## wurtzite BeO, defect pair of a fluorine substitutional on oxygen and a boron substitutional on beryllium (FO–BBe)
HSE results
remark: B_Be–F_O can rearrange into a lower defect
(+2/+1) charge transition level above the VBM: 5.92 eV
(+2/+1) charge transition level below the CBM: 3.66 eV
(+1/0) charge transition level above the VBM: 6.15 eV
donor ionization energy (+1/0): 3.42 eV
acceptor ionization energy (0/−1): 7.67 eV
(0/−1) charge transition level below the CBM: 1.91 eV

## HoAl3(BO3)4 (R32), F on O's site, site 9e at 0.85 0 0.5
r²SCAN with HSE06 band edges results
remark: 4f levels left out
(+1/0) charge transition level above the VBM: 5.72 eV
donor ionization energy (+1/0): 1.80 eV
acceptor ionization energy (0/−1): 5.73 eV
(0/−1) charge transition level below the CBM: 1.80 eV

## ZnBr<sub>2</sub> (I4<sub>1</sub>/acd), bromine vacancy (VBr), Wyckoff site 32g, x = 0.01, y = -0.0, z = 0.88
r²SCAN+rVV10 with HSE06 band edges results
(+1/−1) charge transition level above the VBM: 2.74 eV
(+1/−1) charge transition level below the CBM: 1.77 eV

## orthorhombic Sb<sub>2</sub>Se<sub>3</sub>, gallium substitutional on antimony (GaSb), 4c site (0.36, 0.25, 0.96)
HSE results
remark: further charges may be stable
(0/−2) charge transition level above the VBM: 1.28 eV
(0/−2) charge transition level below the CBM: 0.17 eV

## Sr<sub>2</sub>CuO<sub>2</sub>Br (R-3m), antisite strontium on the copper sublattice (SrCu)
HSE results
(+1/0) charge transition level above the VBM: 3.42 eV
donor ionization energy (+1/0): 0.77 eV
acceptor ionization energy (0/−1): 3.79 eV
(0/−1) charge transition level below the CBM: 0.40 eV

## Mg<sub>2</sub>CdO<sub>3</sub> (P-3m1), fluorine substitutional on oxygen (FO), crystallographic site 1b, atomic coordinates (0, 0, 0.5)
HSE results
remark: further charges may be stable
(+1/0) charge transition level above the VBM: 3.62 eV
donor ionization energy (+1/0): 0.03 eV

## CuPt-ordered Ga2AsP (R3m), interstitial As
r²SCAN with HSE06 band edges results
(+1/0) charge transition level above the VBM: 0.84 eV
donor ionization energy (+1/0): 1.01 eV
acceptor ionization energy (0/−1): 1.02 eV
(0/−1) charge transition level below the CBM: 0.83 eV

## triclinic BiNbO<sub>4</sub>, hydrogen at an interstitial site (H<sub>i</sub>)
DD-RSH-CAM results
(+1/0) charge transition level above the VBM: 3.42 eV
donor ionization energy (+1/0): 1.03 eV
acceptor ionization energy (0/−1): 4.13 eV
(0/−1) charge transition level below the CBM: 0.32 eV

## tetragonal HgBeTe₂ (I4̄2d), I-for-Te substitution
r²SCAN+rVV10 with HSE06 band edges results
(+1/−1) charge transition level above the VBM: 1.72 eV
(+1/−1) charge transition level below the CBM: 0.19 eV

## monoclinic MgWO<sub>4</sub>, native tungsten interstitial (W<sub>i</sub>)
HSE results
remark: further charges may be stable
(+6/+4) charge transition level above the VBM: 2.49 eV
(+6/+4) charge transition level below the CBM: 2.36 eV
(+4/+3) charge transition level above the VBM: 2.76 eV
(+4/+3) charge transition level below the CBM: 2.08 eV

## Mg<sub>4</sub>ZrN<sub>4</sub> (P-1), oxygen substitutional on nitrogen (ON), crystallographic site 2i, (x, y, z) = (0.35, 0.34, 0.49)
r²SCAN with HSE06 band edges results
remark: further charges may be stable
(+1/0) charge transition level above the VBM: 2.38 eV
donor ionization energy (+1/0): 0.03 eV

## cubic Y<sub>2</sub>O<sub>3</sub>, germanium substitutional on yttrium (GeY), site 8a: 0 0 0
DD-RSH-CAM results
(+1/−1) charge transition level above the VBM: 4.56 eV
(+1/−1) charge transition level below the CBM: 2.50 eV

## spinel Y<sub>2</sub>MgS<sub>4</sub>, native yttrium interstitial (Y<sub>i</sub>)
r²SCAN with HSE06 band edges results
remark: further charges may be stable
(+3/+2) charge transition level above the VBM: 2.13 eV
(+3/+2) charge transition level below the CBM: 0.65 eV
(+2/+1) charge transition level above the VBM: 2.47 eV
(+2/+1) charge transition level below the CBM: 0.31 eV

## Hf<sub>2</sub>ON<sub>2</sub> (I4/mmm), sulfur substitutional on nitrogen (SN)
HSE results
(+1/−1) charge transition level above the VBM: 2.67 eV
(+1/−1) charge transition level below the CBM: 0.36 eV

## TbHo3S6 (P21/m), N on S's site, site 2e at 0.4 0.25 0.56
r²SCAN with HSE06 band edges results
remark: further charges may be stable; 4f levels left out
acceptor ionization energy (0/−1): 0.29 eV
(0/−1) charge transition level below the CBM: 1.60 eV

## ZnBe<sub>2</sub>Se<sub>3</sub> (Cc), native beryllium interstitial (Be<sub>i</sub>)
r²SCAN with HSE06 band edges results
remark: further charges may be stable
(+2/+1) charge transition level above the VBM: 2.47 eV
(+2/+1) charge transition level below the CBM: 1.07 eV
(+1/−1) charge transition level above the VBM: 2.69 eV
(+1/−1) charge transition level below the CBM: 0.84 eV
(−1/−2) charge transition level above the VBM: 2.77 eV
(−1/−2) charge transition level below the CBM: 0.77 eV

## Lu3Ga5O12 (Ia-3d), interstitial O
HSE results
(+2/+1) charge transition level above the VBM: 0.22 eV
(+2/+1) charge transition level below the CBM: 4.99 eV
(+1/0) charge transition level above the VBM: 0.92 eV
donor ionization energy (+1/0): 4.28 eV
(0/−2) charge transition level above the VBM: 3.44 eV
(0/−2) charge transition level below the CBM: 1.77 eV

## AgAlTeSe (I2<sub>1</sub>2<sub>1</sub>2<sub>1</sub>), strontium substitutional on silver (SrAg)
r²SCAN+rVV10 with HSE06 band edges results
(+1/0) charge transition level above the VBM: 2.04 eV
donor ionization energy (+1/0): 0.03 eV

## Y<sub>2</sub>ZnS<sub>4</sub> (Pnma), yttrium vacancy (VY), 4c site (0.23, 0.25, 0.49)
HSE results
(+1/−3) charge transition level above the VBM: 1.35 eV
(+1/−3) charge transition level below the CBM: 2.03 eV

## HfO2 (Pca21), Sc on Hf's site next to Zr on Hf's site
HSE results
(+1/0) charge transition level above the VBM: 0.46 eV
donor ionization energy (+1/0): 5.62 eV
acceptor ionization energy (0/−1): 0.70 eV
(0/−1) charge transition level below the CBM: 5.38 eV

## Li<sub>3</sub>Zn<sub>2</sub>SbO<sub>6</sub> (C2/m), zinc vacancy (VZn)
r²SCAN with HSE06 band edges results
remark: further charges may be stable
(−1/−2) charge transition level above the VBM: 1.28 eV
(−1/−2) charge transition level below the CBM: 3.27 eV

## HfSiO4 (I41/amd), N on O's site next to N on O's site
PBE0 results
(+2/+1) charge transition level above the VBM: 2.58 eV
(+1/0) charge transition level above the VBM: 2.92 eV
(0/−2) charge transition level above the VBM: 3.84 eV

## InGaN2 (Pmc21), interstitial N
r²SCAN with HSE06 band edges results
(+2/+1) charge transition level above the VBM: 0.50 eV
(+2/+1) charge transition level below the CBM: 1.09 eV
(+1/0) charge transition level above the VBM: 1.44 eV
donor ionization energy (+1/0): 0.15 eV

## PdSO<sub>4</sub> (C2/c), copper at an interstitial site (Cu<sub>i</sub>)
HSE results
(+1/0) charge transition level above the VBM: 1.93 eV
donor ionization energy (+1/0): 1.22 eV